{"compound": "Sb2Se3(100)/HgCdTe2(100) [zincblende (110)] interface", "method": "r2SCAN+rVV10 with HSE06 band edges", "hole barrier from Sb2Se3 into HgCdTe2 [eV]": -0.18, "electron barrier from HgCdTe2 into Sb2Se3 [eV]": 0.73}
{"compound": "KBrO3 (potassium bromate)", "space_group": "R3m, No. 160", "method": "DFT (r2SCAN)", "remark": "signs depend on the cell's orientation", "Pockels coefficient r33 [pm/V]": -3.98, "Pockels coefficient r51 [pm/V]": -2.06, "Pockels coefficient r13 [pm/V]": -1.68, "Pockels coefficient r22 [pm/V]": 0.52}
{"compound": "MgY2S4", "space_group": "Pnma, No. 62", "method": "DFT (r2SCAN)", "K/G": 2.37, "longitudinal wave speed cL [km/s]": 5.72, "shear sound velocity [km/s]": 2.97, "vm [km/s]": 3.33, "Debye temperature θD [K]": 340, "minimum phonon thermal conductivity [W/(m K)]": 0.77}
{"compound": "beta-lithium orthotantalate", "system": "rhenium substituting for tantalum (Re(Ta)), 1 out of 4", "method": "r2SCAN+D3(BJ)-ATM", "net magnetic moment of the simulation cell (spin only) [Bohr magnetons]": 2}
{"compound": "C4H2Cl2N2S", "space_group": "P21/c, No. 14", "method": "r2SCAN+rVV10 shifted to the HSE06 gap", "principal refractive index at 589 nm (31° from a)": 1.62, "index of refraction along b at a wavelength of 589 nm": 2.08, "index of refraction at 589 nm for light polarized 40° from the c-axis": 2.66}
{"compound": "non-crystalline Al42.86N14.29O42.86", "system": "hydrogen interstitial (H(i)), average over sites", "method": "hybrid DFT (HSE06)", "remark": "this method missed its lab check in oxides; a learned potential made the glass; only 2 of 6 sites gave a value", "vertical CTL (0 → +1) vs. VBM [eV]": 1.25, "E_CBM − ε_vert(0→+1) [eV]": 3.58}
{"compound": "RuBiY2O8", "space_group": "Cmmm, No. 65", "method": "DFT (r2SCAN)", "magnetic moment per atom [μB per atom]": 0.00}
{"compound": "CeCaRbBr6", "space_group": "P-31c, No. 163", "method": "r2SCAN+U", "minimum calcium–bromine bond distance d_min [Å]": 2.90, "minimum cerium–bromine bond distance d_min [Å]": 2.93, "minimum rubidium–bromine bond distance d_min [Å]": 3.46}
{"compound": "V2TiS4", "space_group": "C2/m, No. 12", "method": "DFT (r2SCAN)", "electric field gradient (EFG) Vzz at titanium nuclei [×10²¹ V/m²]": -4.35, "η of the EFG at Ti": 0.84, "magnitude of CQ(Ti) [MHz]": 26.0, "highest nuclear quadrupole resonance frequency of titanium [MHz]": 5.15, "electric field gradient (EFG) Vzz at vanadium nuclei [×10²¹ V/m²]": 1.13, "η of the EFG at V": 0.88}
{"compound": "Hf4GeAs3", "space_group": "P-3m1, No. 164", "method": "DFT (r2SCAN)", "density of states at the Fermi level [per eV per atom]": 0.32}
{"compound": "MoMn4Ru", "space_group": "F-43m", "method": "DFT (r2SCAN)", "mean Bader basin volume V_Bader of Mo [Å^3]": 15.9, "mean Bader basin volume V_Bader of Mn [Å^3]": 11.4, "mean Bader basin volume V_Bader of Ru [Å^3]": 17.8}
{"compound": "ordered Ba0.5Sr0.5Hg2", "space_group": "P6/mmm, No. 191", "method": "DFT (r2SCAN)", "ħω_p (intraband, unscreened) [eV]": 3.88, "unscreened plasma energy (minimum over polarisation directions) [eV]": 3.33, "energy of the lowest plasmon mode [eV]": 6.82, "LSPR quality factor −ε′/ε″ (λ = 633 nm)": 0.56, "solar absorptance at zero transmittance [%]": 41, "daylight transmission at 10 nm thickness [%]": 39}
{"compound": "La2O2Te (lanthanum oxytelluride)", "space_group": "I4/mmm, No. 139", "method": "DFT (r2SCAN)", "slope of Eg versus pressure [meV/GPa]": 21.6, "computed dE_g/d ln V [eV]": -1.54, "computed dE_g^dir/d ln V [eV]": -0.51, "bulk modulus of elasticity [GPa]": 71.1}
{"compound": "Sr2LaGe6", "space_group": "P6/mmm", "method": "DFT (r2SCAN)", "number of 4p electrons per germanium atom in filled states": 2.9, "DOS-weighted average of E − EF over occupied Ge 4p states [eV]": -3.11}
{"compound": "SrTe2", "space_group": "Pa-3, No. 205", "system": "temperature: 300", "method": "Boltzmann equation in PET-MAD, on a structure that the potential relaxed and DFT didn't", "average phonon broadening relative to mode frequency at 300 K from the BTE with a machine-learning force field [%]": 10.07}
{"compound": "AlTiAu2", "space_group": "P4/mmm, No. 123", "method": "DFT (r2SCAN)", "partial DOS of Au 5d states at EF per eV and Au atom": 0.099, "partial DOS of Ti 3d states at EF per eV and Ti atom": 1.10, "partial DOS of Al 3p states at EF per eV and Al atom": 0.27}
{"compound": "BaAgAuSiTe4", "space_group": "C2", "system": "holes", "method": "r2SCAN + spin-orbit coupling", "remark": "The undoped crystal's own electrons and holes change the coefficient by 10 μV/K or more up to 10¹⁸ per cm³ at 300 K, up to 10¹⁹ at 600 K and up to 10¹⁹ at 900 K, and the second set's often at heavier doping and lower temperature too. Those values hang on the gap, and on giving electrons and holes the same relaxation time. r2SCAN usually makes a gap too narrow. HSE06 gives these bands a gap of 0.44 eV", "peak relaxation-time-normalized power factor at 300 K [×10¹⁰ W/(m K² s)]": 5.2, "peak relaxation-time-normalized power factor at 600 K [×10¹⁰ W/(m K² s)]": 11, "peak relaxation-time-normalized power factor at 900 K [×10¹⁰ W/(m K² s)]": 16}
{"compound": "ScK2RbCl6", "space_group": "R-3, No. 148", "system": "+0.5% uniaxial strain parallel to [11-20]", "method": "DFT (PBEsol)", "cell volume per atom [A^3/atom]": 31.4}
{"compound": "MgCdS2", "space_group": "Pmmn", "system": "(010) surface, 10.6 Å film", "method": "SCAN+rVV10", "E_vac − E_VBM [eV]": 5.64}
{"compound": "AuTi2N", "space_group": "Cmcm, No. 63", "method": "DFT (r2SCAN)", "mean Bader basin volume V_Bader of Ti [Å^3]": 9.7, "mean Bader basin volume V_Bader of Au [Å^3]": 22.3, "mean Bader basin volume V_Bader of N [Å^3]": 11.4}
{"compound": "NaRbS", "space_group": "P4/nmm, No. 129", "system": "samarium substituting for sodium (Sm(Na))", "method": "r2SCAN+rVV10 with HSE06 band edges", "remark": "further charges may be stable", "unpaired electron count excluding 4f shells at charge +2": 0.00, "unpaired electron count excluding 4f shells at charge +1": 1}
{"compound": "In3Pd", "space_group": "I-4, No. 82", "method": "DFT (r2SCAN)", "G-modulus [GPa]": 12, "E [GPa]": 34}
{"compound": "Zn2TeO5", "space_group": "C2/c, No. 15", "method": "DFT (r2SCAN)", "Zn a-axis RMS displacement at 298 K [Å]": 0.088, "rms displacement u_rms of Zn along [010] at T = 298 K [Å]": 0.083, "rms displacement of Zn along c at 298 K [Å]": 0.098, "Te a-axis RMS displacement at 298 K [Å]": 0.065, "rms displacement u_rms of Te along [010] at T = 298 K [Å]": 0.061, "rms displacement of Te along c at 298 K [Å]": 0.059}
{"compound": "OsSbSe", "space_group": "P21/c", "system": "holes", "method": "r2SCAN + spin-orbit coupling", "remark": "The undoped crystal's own electrons and holes change the coefficient by 10 μV/K or more up to 10¹⁸ per cm³ at 900 K, and the second set's often at heavier doping and lower temperature too. Those values hang on the gap, and on giving electrons and holes the same relaxation time. r2SCAN usually makes a gap too narrow. HSE06 gives these bands a gap of 1.63 eV", "peak relaxation-time-normalized power factor at 300 K [×10¹⁰ W/(m K² s)]": 20, "peak relaxation-time-normalized power factor at 600 K [×10¹⁰ W/(m K² s)]": 35, "peak relaxation-time-normalized power factor at 900 K [×10¹⁰ W/(m K² s)]": 39}